Simulation summary

DFT-r2SCAN gives CKNS (space group Pbcm) a DOS effective mass md* of the conduction band of 1.7 m0, a conduction band effective density of states Nc at 300 K of 5.7e+19 per cm³, a spacing of the two lowest CBs of 0.00 eV, an effective hole mass of 1.7 m0, a mh* (DOS) of 3.1 m0 and a hole effective density of states (Nv) at 300 K of 1.4e+20 per cm³. DFT-r2SCAN predicts that Hf2InTi (space group P4/mmm) (remark: metallic, and in good metals electrons carry most of the heat) has a B/G ratio of 1.96, a speed of sound (longitudinal) of 4.00 km s⁻¹, a shear sound velocity of 2.20 km s⁻¹, an average sound velocity of 2.45 km s⁻¹, a θD of 267 K and a minimum phonon thermal conductivity of 0.62 W/mK. DFT-r2SCAN gives C15 Be2Ti an unscreened plasma frequency of 3.59 eV, a root-mean-square Fermi velocity of 3.94 ×10⁵ m/s, a figure of merit ρ0λ of 15.9 ×10⁻¹⁶ Ω m² and a spin polarization P of the electric current of 10 %. DFT-r2SCAN gives Cl on O's site in amorphous Hf2Si2O5N2 (mean over sites, Fermi level at the valence band's top, against Cl2 molecules and O2 molecules) (remark: the same calculation in HSE06 failed its lab check in oxides; a learned potential made the glass) a defect formation energy (q = +1) of 1.62 eV, a defect formation energy (q = 0) of 4.36 eV and a defect formation energy (q = -1) of 6.43 eV. r2SCAN+rVV10 predicts that GeIO6Rb (space group P312) has a K0 of 66 GPa. HSE12s gives a thin film exposing the (10-10) face of Co5Fe6Ni (film thickness ~10 Å, {211}-oriented with respect to the parent cubic axes, Ru in place of the outermost Fe) a highest spin magnetic moment among all atomic sites of 3.533 Bohr magnetons. DFT-PBEsol gives MgVN2 (space group R-3m) (remark: without LO-TO splitting) a top zone-centre optical mode of 714 cm^-1. r2SCAN + SOC gives free carriers (electrons) in As2Te5 (space group C2/m) (remark: The undoped crystal's own electrons and holes change the coefficient by 10 μV/K or more up to 10²⁰ per cm³ at 300 K, up to 10²⁰ at 600 K and up to 10²⁰ at 900 K, and the second set's often at heavier doping and lower temperature too. Those values, of which some even have their sign reversed, hang on the overlap, and on giving electrons and holes the same relaxation time. r2SCAN can close a real gap. HSE06 gives these bands no gap) a maximum PF/τ at 600 K with a Seebeck coefficient of at least 100 μV/K in magnitude of 23 ×10¹⁰ W/(m K² s) and a maximum PF/τ at 900 K with a Seebeck coefficient of at least 100 μV/K in magnitude of 45 ×10¹⁰ W/(m K² s). DFT-r2SCAN gives Ba2CdO6U (space group Fm-3m) a highest O NQR frequency of 0.368 MHz. r2SCAN+rVV10 predicts that a film of C2/c Nb2O5(100) on Cmcm MgTi2O5(001) has an interfacial work of separation of 1.26 J m⁻², a minimum distance across the interface d_min of 2.01 Å and an interface dipole of 2.30 eV. DFT-r2SCAN predicts that Mg2Se3Sr (space group Immm) (remark: without LO-TO splitting) has a top zone-centre optical mode of 247 cm^-1. DFT-r2SCAN gives Hf5Ge3 on Ge(110) a γ_int of 0.667 J m⁻². DFT-r2SCAN predicts that SnPb2CGe2 (space group I-4m2) (remark: without LO-TO splitting) has a top zone-centre optical mode of 414 cm^-1. r2SCAN + SOC predicts that holes in NaCl-type NNd (remark: The undoped crystal's own electrons and holes change the coefficient by 10 μV/K or more up to 10¹⁹ per cm³ at 300 K, up to 10²⁰ at 600 K and up to 10²⁰ at 900 K, and the second set's often at heavier doping and lower temperature too. Those values, of which some even have their sign reversed, hang on the gap, and on giving electrons and holes the same relaxation time. r2SCAN usually makes a gap too narrow. In the DFT code and without spin-orbit coupling, HSE06 gives these bands a gap of 0.58 eV) has a maximum PF/τ at 300 K with a Seebeck coefficient of at least 100 μV/K in magnitude of 27 ×10¹⁰ W/(m K² s). DFT-r2SCAN predicts that F6LiPtTl (space group P-31c) has a calculated band-gap energy of 2.87 eV. r2SCAN+U predicts that Br6LiSrU (space group P-31c) has a magnetization M of 0.33 μB per atom.